Computed values

r2SCAN run on Pt9Cu3B5 in No. 189 finished: G-modulus = 44 GPa, tensile modulus = 124 GPa
r2SCAN run on NbNiB3 in No. 63 finished: G-modulus = 131 GPa, tensile modulus = 341 GPa, Poisson coefficient = 0.30, mass per unit volume = 6.93 g/cm³, modulus of hydrostatic compression = 282 GPa
r2SCAN run on La2Au6Ga in P-3m1 finished: G-modulus = 21.1 GPa, tensile modulus = 59.1 GPa, Poisson coefficient = 0.40, mass per unit volume = 13 g/cm³, modulus of hydrostatic compression = 96.0 GPa, universal anisotropy index A^U = 1.2
r2SCAN run on In3AlP4 in No. 215 finished: G-modulus = 38 GPa, tensile modulus = 97 GPa
LDA run on PtSbSe in No. 198 finished: G-modulus = 45 GPa, tensile modulus = 120 GPa
r2SCAN run on Ba2Ag3In6 in No. 189 finished: G-modulus = 17.5 GPa, tensile modulus = 46.6 GPa, Poisson coefficient = 0.33, mass per unit volume = 6.98 g/cm³, modulus of hydrostatic compression = 45.3 GPa, universal anisotropy index A^U = 0.05
r2SCAN run on Sc2NiAs in No. 38 finished: G-modulus = 65.6 GPa, tensile modulus = 164 GPa, Poisson coefficient = 0.25, mass per unit volume = 5.26 g/cm³, modulus of hydrostatic compression = 110 GPa, universal anisotropy index A^U = 0.22
r2SCAN run on Y3ZrAl8 in P3m1 finished: G-modulus = 74.6 GPa, tensile modulus = 176 GPa, Poisson coefficient = 0.18, mass per unit volume = 4.07 g/cm³, modulus of hydrostatic compression = 92.1 GPa, universal anisotropy index A^U = 0.05
r2SCAN run on Zr4NbN5 in I4/m finished: G-modulus = 155 GPa, tensile modulus = 392 GPa
r2SCAN run on Y5Ni2Bi in No. 140 finished: G-modulus = 22 GPa, tensile modulus = 59 GPa
r2SCAN run on W5N8 in No. 194 finished: G-modulus = 128 GPa, tensile modulus = 327 GPa
r2SCAN run on ZrRhAs in No. 216 finished: G-modulus = 63.6 GPa, tensile modulus = 169 GPa, Poisson coefficient = 0.32, mass per unit volume = 7.98 g/cm³, modulus of hydrostatic compression = 160 GPa, universal anisotropy index A^U = 0.18